With r2SCAN, we obtain for BaAu4Si (Cmcm) a σ_abs/V for a small spherical nanoparticle in water at λ = 400–700 nm of 25 μm²/μm³ and a σ_abs/V for a small spherical nanoparticle in water at λ = 700–1350 nm of 4.6 μm²/μm³. With HSE06, we obtain for rhombohedral AsBr6KNa2 (R3) a calculated smallest direct band-gap energy Eg,dir of 4.09 eV, a calculated Eg (with SOC) of 3.92 eV and a calculated minimum vertical band gap in the presence of SOC of 3.92 eV.